DFT results

PET-OMat-S (machine-learned potential) run on Ni8Zn3Hg3Ge2 in Amm2 finished: cell volume = 439.0 Å³, number of formula units Z = 2
r2SCAN run on RuCoIrSi6 in Imm2, #44 finished: unit cell volume = 251.5 Å³, number of atoms in the cell = 18
LDA run on Ti4Ni4GeSi3 in Pm finished: conventional cell volume = 150.7 Å³, number of formula units Z = 1, volume per atom = 12.56 Å³
r2SCAN run on AgBi3Ta12O36 in P1, #1 finished: volume of the unit cell (Z = 1) = 673.4 Å³, volume per atom = 12.95 Å³
r2SCAN+rVV10 run on InGaAl3As5 in Imm2 finished: conventional cell volume = 473.4 Å³, number of formula units Z = 2
PBE run on Sc2Pt in I4/mcm, #140 finished: unit cell volume (12 atoms) = 250.3 Å³
r2SCAN run on Ti2CrIr2AuAl2 in P-4m2, #115 finished: unit cell volume (8 atoms) = 116.2 Å³
PBE run on SnGe2O6 in C222, #21 finished: unit-cell volume (18 atoms) = 338.0 Å³, volume per atom = 18.78 Å³
PET-OMat-S (machine-learned potential) run on tetragonal PWO finished: volume of the conventional unit cell (Z = 4) = 378.2 Å³
r2SCAN+rVV10 run on CsIr2Si2 in I4/mmm, #139 finished: unit cell volume (10 atoms) = 236.5 Å³
LDA run on cadmium cyanamide in R-3m, #166 finished: volume of the unit cell (hexagonal axes) = 151.1 Å³, number of atoms in the cell = 12
r2SCAN+rVV10 run on Ag3PtBr8 in C222 finished: unit cell volume = 647.0 Å³, number of atoms in the cell = 24, volume per atom = 26.96 Å³
PET-MAD-S 1.6+D3(BJ) (machine-learned potential) run on Al2TeS4 in C2/m, #12 finished: volume of the conventional unit cell = 322.4 Å³, number of formula units Z = 2
r2SCAN run on CaOsSi in P4/nmm, #129 finished: unit cell volume (6 atoms) = 121.4 Å³
r2SCAN+rVV10 run on CdAlBr4 in P-3, #147 finished: unit cell volume = 370.2 Å³, number of atoms in the cell = 12, volume per atom = 30.85 Å³
PBE+D3(BJ) run on 1T-titanium diselenide finished: conventional cell volume = 61.57 Å³, number of atoms in the cell = 3